Computed values

- Sc3Sb2Se [Immm, No. 71]: r2SCAN maximum distance from Se to its first-shell neighbors 2.885 Å
- Ti5MoIr4 [P4/mmm]: r2SCAN imaginary part of the interband dielectric function at 3 eV 21, imaginary part of the interband dielectric function at 5 eV 16
- bixbyite Y2O3, (F_O–V_Y) defect complex: HSE06 (remark: the host may rearrange around F_O–v_Y(+1)) E_bind for F_O^{+} + V_Y^{0} → (F_O-V_Y)^{+} (energy cost of separating the pair) 0.90 eV
- Ir [R-3m, No. 166]: r2SCAN (remark: without LO-TO splitting) highest Γ-point phonon frequency 191 cm-1
- Li3ScNi2 [P-1, No. 2]: r2SCAN density ρ 3.00 g/cm3, signed distance to the hull of all other phases (positive above) 52 meV per atom, E_coh per atom 3.20 eV/atom, D(EF) 0.51 per eV per atom
- Zr2I5Br [Amm2]: vdW-DF3-opt2 formation energy from the elements -1.37 eV/atom
- 3R-InSe(0001), Se-terminated, with In beneath, from the bulk band edges: HSE06 surface IP 5.70 eV
- Mg14NiZn [P-6m2, No. 187]: r2SCAN plasma frequency ωp 5.28 eV, root-mean-square Fermi velocity 8.13 ×10⁵ m/s, interconnect figure of merit ρλ 15.1 ×10⁻¹⁶ Ω m², lowest plasma frequency ωp 5.28 eV, maximum plasma frequency 5.29 eV, ρλ product along the best axis 15.1 ×10⁻¹⁶ Ω m²
- PbYAgF6 [P-31c]: r2SCAN electron DOS mass mde 0.82 m₀, effective conduction band density of states (300 K) 1.9e+19 per cm³, spacing of the two lowest CBs 0.44 eV, mh 8.1 m₀, effective hole mass for density of states calculations 9.5 m₀, valence band effective density of states Nv at 300 K 7.4e+20 per cm³
- BiCu3Se3 [R-3, No. 148]: r2SCAN single-crystal elastic constant C15 -3.3 GPa
- Ba3Pd4As4 [C2/m]: r2SCAN free-carrier plasma energy without interband screening 2.95 eV, unscreened plasma energy (minimum over polarisation directions) 2.19 eV, lowest bulk plasmon energy 12.14 eV, solar absorptivity of the opaque material 56 %, daylight transmission at 10 nm thickness 51 %, energy width ΔE of the hyperbolic window 0.00 eV
- Ag2HgTcF8 [P2/m, No. 10]: r2SCAN Tc–F nearest-neighbor distance 1.94 Å, Hg–F nearest-neighbor distance 2.03 Å, Ag–F nearest-neighbor distance 2.42 Å
- C18H18O5 [C2, No. 5]: r2SCAN+rVV10 theoretical Eg 3.02 eV
- melt-quenched amorphous Mg0.53Si0.47OxNy (N/(N+O) = 0.05): HSE06 (remark: a learned potential made the glass) theoretical Eg (with band tails) 4.836 eV
- CuAu-I InAlAs2, free carriers (electrons): HSE06 + spin-orbit coupling (PF/τ)_max (300 K) 3.7 ×10¹⁰ W/(m K² s), (PF/τ)_max (600 K) 18 ×10¹⁰ W/(m K² s), (PF/τ)_max (900 K) 46 ×10¹⁰ W/(m K² s)
- Ti2NbVO8(100) [Imm2, No. 44], 9.8 Å film: HSE06 density of states N(E) averaged over approximately EF ± 0.2 eV 0.100 states/eV per atom, spin polarization near the Fermi level 99.99 %, largest single-site spin moment (m_max) 1.990 μ_B